r²SCAN gives Zr4AlC2Sb (P-6m2, #187) (remark: metallic, and in good metals electrons carry most of the heat) a Wiedemann–Franz estimate of the electron thermal conductivity in PBEsol at 300 K of 26 W/m-K, a bulk-to-shear modulus ratio of 1.65, a longitudinal wave speed cL of 6.21 km s⁻¹, a transverse sound velocity of 3.60 km s⁻¹, an average speed of sound of 3.99 km s⁻¹, a Debye temperature TD of 456 K and a lower limit of lattice thermal conductivity of 1.1 W/m-K. r²SCAN predicts that CaSnF6 (Fm-3m) (at 4 GPa) has a lowest zone-center optical phonon frequency (negative if imaginary) of -78.66 cm^-1, a mean clamped-ion dielectric constant of 1.861, a directionally averaged long-wavelength refractive index of 1.364 and a double refraction (ne − no) of 0.000. r²SCAN+rVV10 with HSE06 band edges gives SrO (100) on top of K2S3 (010) a VBO (SrO relative to K2S3) of -0.745 eV and a CBO (SrO relative to K2S3) of 1.66 eV. GGA-PBEsol gives RuNiPt6 (I4/mmm, #139) a mean atomic volume of 14.3 Å³/atom. r²SCAN+rVV10 predicts that AgAu2GeTe4 (I-42m, #121) has a mean Bader effective charge QB of Ag of 0.12 e, a mean Bader effective charge QB of Au of -0.27 e, a mean Bader effective charge QB of Ge of 0.40 e and a mean Bader effective charge QB of Te of 0.00 e. HSE06+SOC gives electrons in the conduction band of Be2GeSiAs4 (I-4, #82) a Seebeck coefficient at 300 K and a carrier concentration of 1e+18 cm⁻³ of -347 uV/K, a Seebeck coefficient at 300 K and a carrier concentration of 1e+19 cm⁻³ of -165 uV/K and a Seebeck coefficient at 300 K and a carrier concentration of 1e+20 cm⁻³ of -51 uV/K. r²SCAN gives HfZr3Rh4 (P4/mmm) a theoretical Eg of 0.00 eV. r²SCAN gives UPu3P4 (Pm-3m, #221) a U 6d PDOS at EF (states/eV/U atom) of 0.21, a U 5f PDOS at EF (states/eV/U atom) of 1.40, a Pu 6d PDOS at EF (states/eV/Pu atom) of 0.14, a Pu 5f PDOS at EF (states/eV/Pu atom) of 1.42 and a P 3p PDOS at EF (states/eV/P atom) of 0.058. r²SCAN gives Ti6PdSn2 (P-62m, #189) a palladium electric field gradient (Vzz) of 16.2 ×10²¹ V/m², an asymmetry parameter of the electric field gradient at Pd of 0.03, an unsigned quadrupole coupling constant (QCC) of Pd of 259 MHz, a highest-frequency Pd NQR line of 77.8 MHz, a tin electric field gradient (Vzz) of 17.1 ×10²¹ V/m² and an asymmetry parameter of the electric field gradient at Sn of 0.04. r²SCAN predicts that MgAu4 (I4/m, #87) has a theoretical Eg of 0.00 eV. r²SCAN predicts that Rh4PdPt5 (P4/mmm) has a real part of the dielectric function at 633 nm of -27 and an optical dielectric constant (imaginary part, 633 nm) of 25. r²SCAN+rVV10 predicts that Cs3Sb2 (C2/c) has a magnetisation μ0M of 0.048 T and a spin polarization at EF of -99 %. r²SCAN predicts that Sc2ZnAl5 (Pbam) (remark: metallic, and in good metals electrons carry most of the heat) has a bulk-to-shear modulus ratio of 1.18, a longitudinal wave speed cL of 7.45 km s⁻¹, a transverse sound velocity of 4.71 km s⁻¹, an average speed of sound of 5.18 km s⁻¹, a Debye temperature TD of 601 K and a lower limit of lattice thermal conductivity of 1.4 W/m-K. SevenNet-0 (machine-learned potential) gives TaNbV3 (Cm) (at 9 GPa) a lowest zone-center optical phonon frequency (negative if imaginary) of 93.20 cm^-1. r²SCAN predicts that BaPd2In3 (Cmcm) has a net magnetic moment μ of 0.00 μB per atom. r²SCAN predicts that NaCu4Sb2 (R-3m) has a ħω_p (intraband, unscreened) of 4.42 eV, a minimum principal-axis bare plasma energy ħω_p,min of 0.58 eV, a position of the lowest plasmon resonance of 14.03 eV, a total solar absorptance of an opaque surface of 51 %, a visible light transmission (VLT) through a 10 nm film of 31 % and a width of the hyperbolic frequency range of 0.96 eV. r²SCAN predicts that CaCuAgSn2 (I-4m2, #119) has a calcium electric field gradient (Vzz) of 0.61 ×10²¹ V/m², an asymmetry parameter of the electric field gradient at Ca of 0.00, an unsigned quadrupole coupling constant (QCC) of Ca of 0.603 MHz, a highest-frequency Ca NQR line of 0.129 MHz, a copper electric field gradient (Vzz) of -0.19 ×10²¹ V/m² and an asymmetry parameter of the electric field gradient at Cu of 0.00. optB88-vdW predicts that MgCd2Se3 (Cc, #9) (remark: doubtful: it includes the strain energy of another functional's geometry) has an energy relative to the composition-weighted average of CdSe and MgSe in their F-43m forms of 1.806 meV/atom. r²SCAN+rVV10 gives amorphous Ti–Sr–Zr–O (15.2 at.% Ti, 11.5 at.% Sr, 10.4 at.% Zr and 62.8 at.% O) (remark: a learned potential made the glass) a mass density ρm of 4.518 g/cm³, a tensile modulus of 95.443 GPa, a mean cation coordination number of 6.218, an average bond length d_avg of 2.225 Å and an E_form of -3.466 eV per atom. r²SCAN+rVV10 gives amorphous Zn–Hf–In–O (32.7 at.% Zn, 8.5 at.% Hf, 3.6 at.% In and 55.2 at.% O) (remark: a learned potential made the glass) a dens. of 6.61 g/cm³. r²SCAN gives Zn2(O2)(SeO4)2 (P21/c, #14) a formation energy of -0.84 eV per atom. r²SCAN predicts that La2Ag4Zn3In (P-4m2, #115) has an ε2^inter(0.5 eV) of 108, an ε2^inter(0.75 eV) of 42, an ε2^inter(1 eV) of 30, an ε2^inter(1.25 eV) of 18, an ε2^inter(1.5 eV) of 16 and an ε2^inter(2 eV) of 11. r²SCAN gives ZnGaAlTeSe3 (P1, #1) (remark: signs depend on the cell's orientation) a second-order nonlinear coefficient d14 of 32.3 pm/V, a second-order nonlinear coefficient d32 of 7.46 pm/V, a second-order nonlinear coefficient d11 of 6.56 pm/V, a second-order nonlinear coefficient d13 of 4.59 pm/V, a second-order nonlinear coefficient d31 of -3.72 pm/V and a second-order nonlinear coefficient d23 of -1.61 pm/V. r²SCAN+rVV10 with HSE06 band edges gives a Zr_{Tm} center in TmOI (P4/nmm, #129) (remark: 4f levels left out) a trap level Et − Ev (+/0) of 2.94 eV and a trap depth Ec − Et (+/0) of 1.33 eV. r²SCAN+rVV10 predicts that CmBr2Cl (Pm, #6) has a mean atomic basin volume of curium from Bader analysis of 18.9 Å³, an average Bader volume of Br of 31.4 Å³ and an average Bader volume of Cl of 25.9 Å³. B3LYP predicts that Ca5(BO3)3F (Cm, #8) (single point on the r2SCAN geometry) has a theoretical Eg of 6.39 eV. r²SCAN gives CaLa3Pt8 (R3m, #160) a bulk elastic modulus of 154 GPa. r²SCAN gives IrPtSi2 (Pmc21) a formation energy of -0.78 eV per atom. r²SCAN+U predicts that Ca2FeO3Cl(102) surface (P4/nmm, #129) (top layer O, then Fe, Ca, O and O, from the bulk band edges) has an E_vac − E_VBM of 4.83 eV. HSE06 predicts that SrIn2SnCl6 (R3) has a theoretical Eg of 3.45 eV. r²SCAN gives CaSiN2 (Pbca, #61) (at a temperature of 600 K) a phonon frequency at 50% of cumulative κ_lat (grain size 100 nm) of 94 cm^-1 and a phonon frequency at 90% of cumulative κ_lat (grain size 100 nm) of 579 cm^-1. r²SCAN+rVV10 gives C17H13Cl2NO4 (P-1, #2) a theoretical direct band gap of 2.68 eV.